With r²SCAN+rVV10, we obtain for U2SnS6 [C2/m] a nearest neighbours (U–S) of 2.61 Å and a nearest neighbours (Sn–S) of 2.80 Å. With r2SCAN meta-GGA, we obtain for Li2NbO3 [Immm, no. 71] a nearest neighbours (Nb–O) of 2.00 Å. With r²SCAN+rVV10, we obtain for YZrTe3 [P21/m, no. 11] a nearest neighbours (Zr–Te) of 2.89 Å and a nearest neighbours (Y–Te) of 3.07 Å. With r2SCAN meta-GGA, we obtain for Rb2LiNd(BO3)2 [Pbcm, no. 57] a nearest neighbours (B–O) of 1.37 Å, a nearest neighbours (Li–O) of 1.85 Å, a nearest neighbours (Nd–O) of 2.39 Å and a nearest neighbours (Rb–O) of 2.84 Å. Calculations on MnPd2Te3 [P21/m, no. 11] with r²SCAN+rVV10 yield a nearest neighbours (Pd–Te) of 2.62 Å and a nearest neighbours (Mn–Pd) of 2.82 Å. With r2SCAN meta-GGA, we obtain for HfPd6Al [P4/mmm, no. 123] a nearest neighbours (Pd–Al) of 2.74 Å, a nearest neighbours (Pd–Pd) of 2.74 Å and a nearest neighbours (Hf–Pd) of 2.79 Å. Calculations on C28H34N8O8S2 [P-1] with r²SCAN+rVV10 yield a nearest neighbours (H–N) of 1.01 Å, a nearest neighbours (C–H) of 1.08 Å, a nearest neighbours (N–N) of 1.26 Å, a nearest neighbours (C–N) of 1.33 Å, a nearest neighbours (C–O) of 1.35 Å and a nearest neighbours (C–C) of 1.38 Å. With r2SCAN meta-GGA, we obtain for K3Ag4F12 [Im-3, no. 204] a nearest neighbours (Ag–F) of 2.13 Å and a nearest neighbours (K–F) of 2.89 Å. With r2SCAN meta-GGA, we obtain for Ti5Sb3P [P63/mcm] a nearest neighbours (Ti–P) of 2.47 Å, a nearest neighbours (Ti–Ti) of 2.79 Å and a nearest neighbours (Ti–Sb) of 2.83 Å. Calculations on CuScSnSe3 [P21/m] with r2SCAN meta-GGA yield a nearest neighbours (Cu–Se) of 2.41 Å, a nearest neighbours (Sc–Se) of 2.74 Å and a nearest neighbours (Sn–Se) of 2.81 Å. With r²SCAN+rVV10, we obtain for C22H32N2NiO10 [P1] a nearest neighbours (H–O) of 0.98 Å, a nearest neighbours (H–C) of 1.08 Å, a nearest neighbours (C–O) of 1.25 Å, a nearest neighbours (C–C) of 1.38 Å, a nearest neighbours (N–C) of 1.47 Å and a nearest neighbours (Ni–O) of 2.04 Å. Calculations on MgPaBr6 [C2/m] with r²SCAN+rVV10 yield a nearest neighbours (Mg–Br) of 2.66 Å and a nearest neighbours (Pa–Br) of 2.77 Å. Calculations on BaLaScO4 [I4mm, no. 107] with r2SCAN meta-GGA yield a nearest neighbours (Sc–O) of 2.05 Å, a nearest neighbours (La–O) of 2.37 Å and a nearest neighbours (Ba–O) of 2.46 Å. With r²SCAN+rVV10, we obtain for K2Cu5Te5 [Cmcm, no. 63] a nearest neighbours (Cu–Te) of 2.54 Å and a nearest neighbours (K–Te) of 3.55 Å. With r2SCAN meta-GGA, we obtain for La2OsRhAs2O2 [P-4m2, no. 115] a nearest neighbours (La–O) of 2.38 Å, a nearest neighbours (Os–As) of 2.44 Å and a nearest neighbours (Rh–As) of 2.44 Å. Calculations on FrK2PdF5 [P4/mbm, no. 127] with r2SCAN meta-GGA yield a nearest neighbours (Pd–F) of 1.96 Å, a nearest neighbours (K–F) of 2.64 Å and a nearest neighbours (Fr–F) of 3.11 Å. Calculations on FeIr3Al2 [P4/mmm, no. 123] with r2SCAN meta-GGA yield a nearest neighbours (Ir–Al) of 2.58 Å and a nearest neighbours (Fe–Ir) of 2.61 Å. With r²SCAN+rVV10, we obtain for Cs3CeY2S6 [C2/m] a nearest neighbours (Y–S) of 2.78 Å, a nearest neighbours (Ce–S) of 2.86 Å and a nearest neighbours (Cs–S) of 3.43 Å. Calculations on Y3Pd [Cmcm, no. 63] with r2SCAN meta-GGA yield a nearest neighbours (Y–Pd) of 2.88 Å. Calculations on Y5Rh2 [C2/c, no. 15] with r2SCAN meta-GGA yield a nearest neighbours (Y–Rh) of 2.74 Å. With r²SCAN+U, we obtain for MgFe2Cr3O8 [Cm, no. 8] a nearest neighbours (Mg–O) of 1.97 Å, a nearest neighbours (Fe–O) of 1.99 Å and a nearest neighbours (Cr–O) of 2.00 Å. With r2SCAN meta-GGA, we obtain for WFeIr6 [P4/mmm] a nearest neighbours (Ir–Ir) of 2.71 Å, a nearest neighbours (W–Ir) of 2.71 Å and a nearest neighbours (Fe–Ir) of 2.72 Å. Calculations on C7H10N2O [Pca21, no. 29] with r²SCAN+rVV10 yield a nearest neighbours (H–O) of 0.99 Å, a nearest neighbours (H–N) of 1.02 Å, a nearest neighbours (C–H) of 1.08 Å and a nearest neighbours (C–N) of 1.34 Å. With r²SCAN+rVV10, we obtain for Hg2TcO2F4 [C2/m] a nearest neighbours (Tc–O) of 1.76 Å, a nearest neighbours (Tc–F) of 1.92 Å and a nearest neighbours (Hg–O) of 2.13 Å. Calculations on Mn2WAl [Fm-3m, no. 225] with r2SCAN meta-GGA yield a nearest neighbours (Mn–Al) of 2.65 Å and a nearest neighbours (Mn–W) of 2.65 Å. With r2SCAN meta-GGA, we obtain for LaIrGeP [P4/nmm, no. 129] a nearest neighbours (Ge–P) of 2.31 Å, a nearest neighbours (Ir–Ge) of 2.45 Å and a nearest neighbours (La–P) of 3.03 Å. Calculations on Mg2Sb [P4/nmm, no. 129] with r2SCAN meta-GGA yield a nearest neighbours (Mg–Sb) of 2.91 Å. With r2SCAN meta-GGA, we obtain for Ti5Fe4Ag [P4/mmm, no. 123] a nearest neighbours (Ti–Fe) of 2.53 Å and a nearest neighbours (Ti–Ag) of 2.90 Å. With r²SCAN+rVV10, we obtain for Ca4La2Bi3O2 [I4/mmm, no. 139] a nearest neighbours (La–O) of 2.35 Å, a nearest neighbours (Ca–O) of 2.43 Å, a nearest neighbours (Ca–Bi) of 3.20 Å and a nearest neighbours (La–Bi) of 3.39 Å. With r²SCAN+U, we obtain for Tl3CrF6 [P21/c] a nearest neighbours (Cr–F) of 1.92 Å and a nearest neighbours (Tl–F) of 2.71 Å. With r2SCAN meta-GGA, we obtain for Sc2NiOs3 [R-3m, no. 166] a nearest neighbours (Ni–Os) of 2.56 Å, a nearest neighbours (Os–Os) of 2.56 Å and a nearest neighbours (Sc–Os) of 2.99 Å. With r2SCAN meta-GGA, we obtain for Ti4Ta2Nb5 [P-1, no. 2] a nearest neighbours (Ta–Nb) of 2.81 Å, a nearest neighbours (Nb–Nb) of 2.82 Å and a nearest neighbours (Ti–Ti) of 2.82 Å.